Computed values

- monoclinic Al$_3$PAs$_2$ (#9): PBEsol unit-cell volume (24 atoms) 529.4 Å³, volume per atom 22.06 Å³
- LiLu2Pd3 (P4/mmm): PBEsol unit-cell volume 104.8 Å³, number of formula units Z 1
- Tb2Fe3Al (R-3m): r2SCAN conventional cell volume (hexagonal axes, Z = 3) 312.8 Å³, volume per atom 17.38 Å³
- Mn2Pt3Zn (P-3m1): PBEsol (remark: not the ground state) unit cell volume 171.2 Å³, number of formula units Z 2
- TaNb2Ge (P42/mmc): r2SCAN unit cell volume (8 atoms) 136.3 Å³
- monoclinic La$_2$C$_2$F (#15): r2SCAN volume of the unit cell (20 atoms) 385.0 Å³, volume per atom 19.25 Å³
- Y2Co4Si3P (P4mm): r2SCAN cell volume (Z = 1) 142.7 Å³
- monoclinic CsZnAlP$_2$ (#12): HSE06 volume of the unit cell 521.2 Å³, number of atoms in the cell 20